DFT results

## ScHfIr4BeAl [P4/mmm]
PBEsol results
formation energy: -0.82 eV/atom

## C4H6FKN2O6S [P-1], holes
r2SCAN + SOC results
remark: The holes are so heavy that they may hop rather than move in bands, which the calculation assumes
highest power factor over relaxation time (300 K): 3.0 ×10¹⁰ W/(m K² s)

## HPO3 [P21/c]
r2SCAN + SOC results
valence spin splitting: 0.00 meV
valence spin splitting coefficient α: 0.00 eV Å
conduction spin splitting: 0.00 meV
conduction spin splitting coefficient α: 0.00 eV Å

## barium zirconate (BaZrO3) [I4/mcm]
PBEsol results
median energy of the optical transitions: 8.126 eV

## ZnTe/MgSe1−xTex (x = 0.5625) heterojunction grown on ZnTe(001)
HSE06 + SOC results
electron barrier from the first layer into the second: -0.0844 eV
hole barrier from the first layer into the second: 0.886 eV
theoretical first layer's gap: 1.99 eV
theoretical second layer's gap: 2.79 eV

## Y4GeO8 [Pnma], V_{Ge}
r2SCAN with HSE06 band edges results
transition level above valence band (+2/+1): 0.54 eV
transition level below conduction band (+2/+1): 4.46 eV
transition level above valence band (+1/0): 0.81 eV
transition level below conduction band (+1/0): 4.20 eV
transition level above valence band (0/-2): 1.59 eV
transition level below conduction band (0/-2): 3.41 eV

## CNH6F [R3m], +1.5% biaxial strain in the (0001) plane, other dimensions held
HSE06+BSE results
binding energy of the lowest direct exciton: 2.063 eV
energy of the lowest bright exciton: 6.337 eV
refractive index at 589 nm with excitons: 1.490

## SrSnF4 [P4/nmm]
HSE06 results
theoretical layer band gap: 5.04 eV

## Na6PdP2 [R-3m]
r2SCAN + SOC results
valence spin splitting: 0.00 meV
valence spin splitting coefficient α: 0.00 eV Å
conduction spin splitting: 0.00 meV
conduction spin splitting coefficient α: 0.00 eV Å

## CdGeI4 [C2/m]
LDA results
remark: doubtful: it includes the strain energy of another functional's geometry
formation energy: -0.77 eV/atom

## Sr3Sn2Se5 [C2/m]
HSE06 results
theoretical least direct gap: 2.14 eV
theoretical band gap with spin-orbit coupling: 2.00 eV

## CsRbLi2ZrSe4 [P2]
PET-OMAD-S+D3(BJ) (machine-learned potential) results
volume: 27.6 Å³/atom

## A-type lanthana, -0.75% uniaxial strain along [1-100]
PBEsol results
lowest optical phonon at the zone centre (negative if imaginary): 103.4 cm⁻¹
mean electronic relative permittivity: 4.885
long-wavelength refractive index (mean over directions): 2.210
experiment: unstrained La2O3 (P-3m1): electronic permittivity 4 (refractive index squared), refractive index 2

## Ta2AgGa5 [P4/mmm]
SevenNet-0 (machine-learned potential) results
lowest optical phonon at the zone centre (negative if imaginary): -38.86 cm⁻¹

## Ca4Al6O12Te [I-43m]
r2SCAN results
highest mode slope: 8.0 cm-1/GPa
highest mode Gruneisen parameter: 0.82
least Gruneisen parameter of modes from 50 cm-1: -2.6
bulk modulus: 94 GPa

## AgScTe2 [P2/m]
r2SCAN+rVV10 results
mean Bader basin volume (Ag): 23.3 Å³
mean Bader basin volume (Sc): 12.0 Å³
mean Bader basin volume (Te): 39.5 Å³

## TiFeIrZn [F-43m]
LDA results
density of states within about 0.2 eV of the Fermi level: 0.932 states/eV per atom
mean Fermi velocity: 2.305 10⁵ m/s
spin polarisation near the Fermi level: -66.19 %
shear modulus (Hill average): 87.19 GPa
Young's modulus (Hill average): 232.9 GPa
elastic constant C11: 307.9 GPa

## AuTi3S6 [R-3]
r2SCAN results
electrons per atom (filled shells, Au 5d): 9.5
band centre from the Fermi level (filled shells, Au 5d): -4.31 eV
electrons per atom (filled shells, Ti 3d): 2.7
band centre from the Fermi level (filled shells, Ti 3d): -3.57 eV
electrons per atom (filled shells, S 3p): 4.6
band centre from the Fermi level (filled shells, S 3p): -3.91 eV

## RhHg4 [Im-3m]
r2SCAN results
formation energy: -0.07 eV/atom

## Cu2FeAl [P4/mmm]
r2SCAN results
electrons per atom (filled shells, Cu 3d): 9.7
band centre from the Fermi level (filled shells, Cu 3d): -3.52 eV
electrons per atom (filled shells, Fe 3d): 6.9
band centre from the Fermi level (filled shells, Fe 3d): -2.54 eV
electrons per atom (filled shells, Al 3p): 2.6
band centre from the Fermi level (filled shells, Al 3p): -4.08 eV

## LaCo2B6 [Immm]
r2SCAN results
interband ε2 (0.5 eV): 31
interband ε2 (0.75 eV): 35
interband ε2 (1 eV): 23
interband ε2 (1.25 eV): 23
interband ε2 (1.5 eV): 24
interband ε2 (2 eV): 17

## Sr2NI [R-3m]
r2SCAN+rVV10 results
electron mass (in the ab plane): 0.48 m_e
electron mass (along c): 0.57 m_e

## wurtzite zinc oxide, Ag_{Zn}–Li_{Zn}
HSE06 results
net spin moment (charge 0): 2 μB
net spin moment (charge -1): 1 μB
net spin moment (charge -2): 0 μB

## MnPd4Pt4 [I4/mmm]
r2SCAN results
elastic constant (C11): 328 GPa
elastic constant (C12): 118 GPa
elastic constant (C13): 178 GPa
elastic constant (C33): 260 GPa
elastic constant (C44): 95.9 GPa
elastic constant (C66): 39.4 GPa

## scandium monosilicide (ScSi) [Pnma], (1 1 0) surface plane
r2SCAN results
surface energy: 1.45 J/m2

## Ti2ZnGe3 [Amm2], (1 1 1) surface plane
r2SCAN results
surface energy: 1.34 J/m2

## La3CuSiSe7 [P63]
r2SCAN results
band gap's slope at 300 K (by thermal expansion): 0.03 meV/K
band gap's zero point shift (by thermal expansion): 3 meV
band gap's shift at 300 K (by thermal expansion): 11 meV

## Si(100) (Fd-3m) deposited on ZnGeAs2(100) (I-42d), lattice match 2
r2SCAN+rVV10 results
remark: this method missed its lab check
valence offset (film less substrate): -0.50 eV
conduction offset (film less substrate): -0.35 eV

## Au2CdPbS2Se2 [Fmm2]
AM05 results
formation energy: -0.07 eV/atom

## delafossite ScCuO2 [R-3m], Lu_{Sc}, 1 in 7
r2SCAN results
substitution energy: 0.20 eV

## Y2IrO6 [P4_2/mnm]
r2SCAN results
energy above hull: 74 meV/atom
cohesive energy: 6.03 eV/atom
density: 6.38 g/cm³
formation energy with spin-orbit coupling: -2.443 eV/atom

## CaPdAu3 [Cmcm]
r2SCAN results
resistivity times mean free path along worst axis: 22.6 ×10⁻¹⁶ Ω m²